MgTiN2 (space group Pmmn) | r2SCAN | unit-cell volume: 96.35 Å³ | number of formula units Z: 2
Y2GeCl2 (space group No. 59) | HSEsol | volume of the unit cell: 264.8 Å³ | number of atoms in the cell: 10
K2PtC2 (space group P-3m1) | PBEsol | conventional cell volume (Z = 1): 117.2 Å³ | volume per atom: 23.44 Å³
La4SbTe3 (space group No. 65) | HSE12s | conventional cell volume: 545.6 Å³ | number of atoms in the cell: 16
Ti6IrCo (space group No. 139) | r2SCAN | cell volume: 249.3 Å³ | number of atoms in the cell: 16
In4Ga2P3Sb3 (space group P3m1) | PBEsol | conventional cell volume (12 atoms): 334.6 Å³
Fe10AlB3 (space group Fm-3m) | r2SCAN | cell volume: 1204 Å³ | number of formula units Z: 8
MgInAlTe4 (space group No. 82) | r²SCAN+rVV10 | volume of the unit cell: 468.9 Å³ | number of atoms in the cell: 14
Au2SbSe3 (space group C2/c) | r²SCAN+rVV10 | conventional cell volume: 1280 Å³ | number of atoms in the cell: 48
La3Al2 (space group No. 71) | PET-OMat-S (machine-learned potential) | volume of the conventional unit cell (Z = 2): 293.6 Å³ | volume per atom: 29.36 Å³
Ca2Al3Si5 (space group No. 6) | r2SCAN | cell volume (Z = 1): 207.2 Å³
LiInSi2Se6 (space group No. 43) | r²SCAN+rVV10 | cell volume V (Z = 8): 2116 Å³ | volume per atom: 26.45 Å³